Simulation summary

- Cu9Ge [R-3, no. 148]: r2SCAN meta-GGA unit cell volume (hexagonal axes) 2474 Å³, number of formula units Z 21
- SrCa3Mg6Ga2 [R3m, no. 160]: HSE06 hybrid DFT unit cell volume (hexagonal axes) 968.9 Å³, number of formula units Z 3
- TiSiS [P4/nmm, no. 129]: r2SCAN+rVV10 unit cell volume 88.62 Å³, number of formula units Z 2
- strontium titanate (SrTiO3) [Imma, no. 74]: DFT (PBEsol) unit cell volume (20 atoms) 236.1 Å³
- ZnSnGePAs [P1, no. 1]: HISS unit cell volume 108.4 Å³, number of formula units Z 1
- B8N7P [Pm]: DFT (PBEsol) unit cell volume 104.7 Å³, number of formula units Z 1
- HfZrO4 [P-421m]: r2SCAN meta-GGA unit cell volume (12 atoms) 152.5 Å³, volume per atom 12.71 Å³
- AlGaHfMoO8 [Cm]: PET-MAD-S 1.6 (machine-learned potential) unit cell volume 294.6 Å³, number of atoms in the cell 24, volume per atom 12.27 Å³
- YThTeBr5 [Pm, no. 6]: rev-vdW-DF2 unit cell volume (Z = 1) 241.2 Å³
- MnZrGeN3 [P-1, no. 2]: r2SCAN meta-GGA unit cell volume (48 atoms) 569.8 Å³
- IrCo2Ni [P4/mmm, no. 123]: MACE-MPA-0 (machine-learned potential) unit cell volume 48.31 Å³, number of formula units Z 1
- CaSrRu2O6 [Imm2, no. 44]: SevenNet-l3i5 (machine-learned potential) unit cell volume 244.6 Å³, number of formula units Z 2